DFT results

We ran r²SCAN with hybrid band edges on the interface between a-Y₀.₆Al₀.₄O₁.₅ and monolayer MoS₂ (remark: a learned potential made the glass; this method failed its lab check) and found that its electron barrier height is 3.215 eV and its hole barrier height is 0.903 eV.
We ran r²SCAN+rVV10 with HSE06 band edges on LuPd (100)/Cu₂ZnSnS₄ (001) (remark: this method failed a lab check: a barrier's change between two metals on one substrate) and found that its n-SBH is 0.18 eV and its p-SBH is 1.15 eV.
We ran r²SCAN+rVV10 with HSE06 band edges on Ag (111)/Cs₂ZrCl₆ (111) (remark: this method failed a lab check: a barrier's change between two metals on one substrate) and found that its n-SBH is 1.09 eV and its p-SBH is 3.83 eV.
When Ir(111) on Pb-ended PbTiO3(100) (tetragonal perovskite structure) is calculated with r²SCAN+rVV10 with HSE06 band edges, the n-SBH is 1.36 eV.
We ran r²SCAN+rVV10 with HSE06 band edges on YPd₃ (111)/SrCaSn (001) (remark: this method failed a lab check: a barrier's change between two metals on one substrate) and found that its n-SBH is 0.45 eV and its p-SBH is 0.16 eV.
We ran r²SCAN+rVV10 with HSE06 band edges on PdCu₃ (111)/B₆O (0001), coincidence cell 3 (remark: this method failed a lab check: a barrier's change between two metals on one substrate) and found that its n-SBH is 0.528 eV and its p-SBH is 2.28 eV.
We ran r²SCAN with HSE06 band edges on a VSi₂/CdZnTe₂ (001) Schottky junction (remark: this method failed a lab check: a barrier's change between two contacts on one III–V crystal; this method failed a lab check: a barrier's change between two nitrides or other such compounds on Si or Ge) and found that its n-SBH is 0.86 eV.
When TmMg (110)/Mg₂Sn (111) is calculated with r²SCAN+rVV10 with HSE06 band edges (remark: this method failed a lab check: a barrier's change between two metals on one substrate; 4f levels left out), the n-SBH is -0.11 eV and the p-SBH is 0.15 eV.
We ran r²SCAN+rVV10 with HSE06 band edges on monolayer α-In2Se3 (tetrahedral In down) on TiSe2 (remark: this method failed a lab check: a barrier's change between two contacts, against spectra) and found that its n-SBH is 1.283 eV and its p-SBH is 0.255 eV.
We ran r²SCAN+rVV10 with HSE06 band edges on Sb (0001)/cubic ZnS (111)B, coincidence cell 3 (remark: this method failed a lab check: a barrier's change between two metals on one substrate) and found that its n-SBH is 2.17 eV and its p-SBH is 1.23 eV.
When Pd (001) on a MgTiO₃ (101̄4) substrate is calculated with r²SCAN+rVV10 with HSE06 band edges, the n-SBH is 1.78 eV.
We ran r²SCAN with HSE06 band edges on a Pd₃Pb/c-BN (001) Schottky junction (remark: this method failed its lab check) and found that its n-SBH is 3.54 eV and its p-SBH is 2.24 eV.
We ran r²SCAN+rVV10 with HSE06 band edges on rock-salt NbN (100)/Ge₂Sb₂Te₅ (0001) (remark: this method failed a lab check: a barrier's change between two metals on one substrate) and found that its n-SBH is -0.234 eV and its p-SBH is 0.567 eV.
When a VRh/diamond (001) Schottky junction is calculated with r²SCAN with HSE06 band edges (remark: this method failed its lab check), the n-SBH is 3.94 eV and the p-SBH is 1.35 eV.
When Al (100)/InGaAs₂ (112) [zincblende (110)] is calculated with r²SCAN+rVV10 with HSE06 band edges (remark: this method failed a lab check: a barrier's change between two metals on one substrate), the n-SBH is -0.103 eV and the p-SBH is 0.662 eV.
We ran r²SCAN with HSE06 band edges on a Cr₃Si/Si (110) Schottky junction, with Er segregation (remark: this method failed its lab check; 4f levels left out) and found that its n-SBH is 0.23 eV and its p-SBH is 0.89 eV.
When a RhSi/InGaP₂ (001) Schottky junction is calculated with r²SCAN with HSE06 band edges (remark: this method failed a lab check: a barrier's change between two contacts on one III–V crystal; this method failed a lab check: a barrier's change between two nitrides or other such compounds on Si or Ge), the n-SBH is 0.890 eV and the p-SBH is 0.843 eV.
We ran r²SCAN with hybrid band edges on the interface between a-Ta₀.₆Nd₀.₄O₂.₁ and 4H-SiC (remark: a learned potential made the glass; this method failed a lab check: barrier for electrons; 4f levels left out) and found that its electron barrier height is 0.501 eV.
We ran r²SCAN+rVV10 with HSE06 band edges on Hf₂Ge (112)/BeO (0001)A (remark: this method failed a lab check: a barrier's change between two metals on one substrate) and found that its n-SBH is 4.75 eV and its p-SBH is 4.85 eV.
We ran r²SCAN+rVV10 with HSE06 band edges on P63/mmc Ta2GaC(0001) on P3121 GaPO4(0001) (remark: this method failed a lab check: a barrier's change between two metals on one substrate) and found that its n-SBH is 1.80 eV and its p-SBH is 4.91 eV.
When Cu₃Sn (100)/WSe₂ (0001) is calculated with r²SCAN+rVV10 with HSE06 band edges (remark: this method failed a lab check: a barrier's change between two metals on one substrate), the n-SBH is 0.48 eV and the p-SBH is 0.93 eV.
When PtSi (101)/InGaAs₂ (112) [zincblende (110)] is calculated with r²SCAN+rVV10 with HSE06 band edges (remark: this method failed a lab check: a barrier's change between two metals on one substrate), the n-SBH is 0.07 eV and the p-SBH is 0.49 eV.
When tetragonal YSi₂ (001)/ZrSe₃ (001) is calculated with r²SCAN+rVV10 with HSE06 band edges (remark: this method failed a lab check: a barrier's change between two metals on one substrate), the n-SBH is 0.16 eV and the p-SBH is 0.79 eV.
When monolayer WSSe (Se side down) on a Rh (110) electrode is calculated with r²SCAN+rVV10 with HSE06 band edges (remark: this method failed a lab check: a barrier's change between two contacts, against spectra), the n-SBH is 1.07 eV and the p-SBH is 0.858 eV.